First-principles data

* Sc3W gate on amorphous ZrO2: r2SCAN with HSE06 band edges (remark: a learned potential made the glass; doubtful) p-type Schottky barrier height 4.31 eV
* amorphous Sm0.7Mg0.3O1.35/GaN stack: r2SCAN with hybrid band edges (remark: a learned potential made the glass; 4f levels left out) valence band offset ΔE_v (positive if lower in the insulator) 1.089 eV